[HSE06] Sr2Zn2SnSi in #187: computed band gap with SOC = 0.00 eV
[PBEsol+SOC] Heusler YAu2In: λ_e-ph = 0.81, percentage of the electron-phonon coupling constant λ from the three lowest branches = 67 %, superconducting transition temperature = 2.0 K, anisotropic superconducting transition temperature = 2.2 K, superconducting transition temperature from the McMillan formula = 2.3 K, Allen–Dynes T_c = 2.4 K
[r2SCAN] NaNbO3 (sodium niobium oxide) in #87: ΔE_f = -2.60 eV atom⁻¹; vs lab value: NaNbO3 (rhombic, Pbcm): formation enthalpy -1325 kJ/mol (298 K)
[r2SCAN] YSc2AuN in #123: number of electrons in occupied 2p states per N atom = 4.2, centroid of the occupied N 2p PDOS (E_F = 0) = -4.20 eV
[r2SCAN] Ni5Ag3 in #65: smallest nickel–nickel separation d_min = 2.56 Å, Ni–Ag nearest-neighbor distance = 2.57 Å
[r2SCAN] Cs3Au3Bi2 in #63: ρ = 6.87 g cm⁻³, decomposition energy (negative if stable) = -23 meV atom⁻¹, E_coh = 2.58 eV atom⁻¹
[r2SCAN] La2Fe3CoSi4 in #115: average Bader volume per La atom = 20.4 Å3, average Bader volume per Fe atom = 13.8 Å3, average Bader volume per Co atom = 14.2 Å3, average Bader volume per Si atom = 18.1 Å3
[r2SCAN] Ba2PdIn7 in #115: CIELAB lightness L* = 81, a* (CIELAB colour) = 1, b* coordinate in CIELAB colour space = 0.00, CIELAB chroma = 2
[r2SCAN] ScTi2Zn6 in P6/mmm (remark: metallic, and in good metals electrons carry most of the heat): B/G = 1.44, longitudinal sound velocity v_L = 5.57 km s⁻¹, transverse wave speed c_T = 3.35 km s⁻¹, Debye-averaged speed of sound = 3.70 km s⁻¹, T_D = 441 K, minimum lattice thermal conductivity κ_min = 1.1 W/m-K
[PBEsol] V3Mo3Sn2 in #155, on the lattice of V3Mo3Ge2: density of states within about 0.2 eV of the Fermi energy = 0.404 states/eV per atom
[r2SCAN] BaMgRhZn2 in P4/mmm: ΔE_f = -0.33 eV atom⁻¹
[r2SCAN] Nb3Zn3C in #227: Nb–C nearest-neighbor distance = 2.17 Å, smallest zinc–zinc separation d_min = 2.53 Å
[r2SCAN] BaLaInO4 (barium lanthanum indate) in #29: ΔE_f = -2.79 eV atom⁻¹
[HSE06] Gd2UHfO8 in Pmm2: computed direct gap E_g^dir = 2.61 eV
[HSE06] ordered Ta0.5Nb0.5As2 in #8, -3% uniaxial strain along [001]: computed VBM–CBM gap = 0.00 eV
[HSE06+SOC] LuCuO2 in #194, n-type conduction: S at carrier concentration 1e+18 cm⁻³ and T = 900 K = -698 μV K⁻¹, S at carrier concentration 1e+19 cm⁻³ and T = 900 K = -501 μV K⁻¹, S at carrier concentration 1e+20 cm⁻³ and T = 900 K = -311 μV K⁻¹, S at carrier concentration 1e+21 cm⁻³ and T = 900 K = -150 μV K⁻¹
[PBEsol] BaPbTi3O8 in Cm: average ε_∞ = 5.380, n_avg (long-wavelength limit, mean over directions) = 2.319
[r2SCAN] Ca2Ag5Zn5 in Pmmm: CIELAB lightness L* = 90, a* (CIELAB colour) = -2, b* coordinate in CIELAB colour space = 9, CIELAB chroma = 9
[r2SCAN+U] cryolite-type sodium hexafluoroferrate(III): total magnetic moment per atom = 0.00 Bohr magnetons per atom
[r2SCAN+rVV10] CsGe2SbCl8 in #2: computed E_g^dir (with SOC) = 2.58 eV
[AM05] Ni2Cu3 in #71, +2% biaxial strain in the (100) plane: density of states within about 0.2 eV of the Fermi energy = 0.981 states/eV per atom, spin polarisation of the electronic states near the Fermi level = -26.48 %, maximum local spin moment = 0.142 Bohr magnetons
[r2SCAN] B4PoO8 in #15: B–O nearest-neighbor distance = 1.42 Å, Po–O nearest-neighbor distance = 2.10 Å
[HSE06] Sr4AuGa in #123: c33 = 27.81 GPa, c44 = 8.85 GPa, Voigt-Reuss-Hill Poisson ratio ν_VRH = 0.296, longitudinal sound speed in the polycrystalline material = 2.707 km s⁻¹, polycrystalline transverse sound velocity = 1.457 km s⁻¹, elastic Debye temperature θ_D = 144.6 K
[r2SCAN] Na4PbCl6 in Cmcm: electron m* (∥ a) = 0.83 m_e, electron mass parallel to the c-axis = 3.9 m_e, electron effective mass along b = 6.6 m_e
[r2SCAN+rVV10 with HSE06 band edges] galena (lead(II) sulfide), Cr in an interstitial position, in the growth that favours it most (remark: further charges may be stable): formation energy (E_F = E_g/2) = 1.68 eV
[r2SCAN] RbLiN2H4S2O6 in P-1: elastic stiffness C44 = 12.4 GPa, elastic stiffness C55 = 11.0 GPa, elastic stiffness C66 = 9.1 GPa, elastic stiffness C14 = -1.9 GPa, elastic stiffness C15 = -3.4 GPa, elastic stiffness C16 = -1.2 GPa
[r2SCAN+U] Rb4CdNp3O12 in #229: ΔE_f = -2.61 eV atom⁻¹
[r2SCAN+rVV10] C4H6LiN3O6 in P-1: ΔE_f = -0.84 eV atom⁻¹
[HSE06] gamma-tantalum oxynitride, N vacancy, site 4i at 0.05 0 0.86: (+3/+1) defect level above the top of the valence band = 2.50 eV, (+3/+1) defect level below the bottom of the conduction band = 0.87 eV
[r2SCAN] Zr2RuIr3Si4 in #115: mean atomic volume = 15.7 Å³ per atom
[r2SCAN] La4Pt3Au in #25: average Bader volume per La atom = 22.2 Å3, average Bader volume per Pt atom = 29.6 Å3, average Bader volume per Au atom = 29.6 Å3
[PET-MAD-S 1.6 (machine-learned potential)] Ba2Zn4Bi3P in C222 (remark: doubtful: it relaxed to a cell whose proportions differ from the given one's by over 8%): lowest zone-center optical phonon frequency (negative if imaginary) = 34.65 cm-1